formula; symmetry; method; remark; result; lab value
CsAuSn15Te15; P1; r²SCAN; without spin-orbit coupling; calculated band gap 0.09 eV; -
FrK4F5; C2/m; r²SCAN; -; "mean on-site interatomic force constant (IFC) for Fr 52 N/m; mean on-site interatomic force constant (IFC) for K 44 N/m; mean on-site interatomic force constant (IFC) for F 38 N/m"; -
Mg5Pd3; I4/mcm; r2SCAN+rVV10; -; magnetic moment 0.00 μB per atom; -
MoRh2; Cmcm; r²SCAN; -; calculated band gap 0.00 eV; MoRh2 (ε, hexagonal, P63/mmc): band gap 0 eV (a metal, no gap)
IrCo2RuSi4; Pmmm; MVS; -; calculated band gap 0.00 eV; -
Ba2GaGe; P21/m; r²SCAN; metallic, and in good metals electrons carry most of the heat; "ratio of bulk modulus to shear modulus 1.53; longitudinal sound velocity vL 3.26 km/s; S-wave velocity VS 1.93 km/s; mean sound velocity vm 2.14 km/s; Debye temperature TD 196 K; κ_min 0.37 W/(m·K)"; -
V8MoCr2; C2/m; r²SCAN; -; density 6.94 g/cm³; -
Zr2TiN2; C2/m; r²SCAN; -; "intraband plasma frequency 3.25 eV; rms electron group velocity at EF 4.02 ×10⁵ m/s; ρ0λ product 20.5 ×10⁻¹⁶ Ω m²; minimum unscreened plasma frequency 2.46 eV; ħω_p (max) 4.03 eV; product of resistivity and electron mean free path along the most favourable axis 14.9 ×10⁻¹⁶ Ω m²"; -
La3Fe7B2; R-3m; r²SCAN; -; "average atomic basin volume of lanthanum from Bader analysis 20.5 Å3; average atomic basin volume of iron from Bader analysis 14.6 Å3; average atomic basin volume of boron from Bader analysis 10.7 Å3"; -
Sc6Cu5Ag; Cmmm; r²SCAN; -; "λ_dip (reflectance) 480 nm; reflectivity at the bottom of the spectral dip 28 %"; -
Sc4C3(110) deposited on Cu2GeS3(010); -; r2SCAN+rVV10; -; smallest cross-interface atomic separation 1.95 Å; -
a-Si0.55Al0.34Mg0.11O1.72; -; r²SCAN; a learned potential made the glass; static dielectric constant 5.641; -